Calculated properties

crystal, space group, method, result
Hg2Ba4Te3, P-3m1, r2SCAN+rVV10, unit cell volume 357.4 Å³; number of formula units Z 1
Ti3CaBa2O9, P4/mmm, rigid-ion Morse (force field), unit cell volume 185.3 Å³; number of atoms in the cell 15
Ru2NaO4F2, P4_2/mnm, r2SCAN meta-GGA, unit cell volume 204.7 Å³; number of formula units Z 2
CdMg2B30C6N24, P-3, r2SCAN meta-GGA, unit cell volume (Z = 1) 598.5 Å³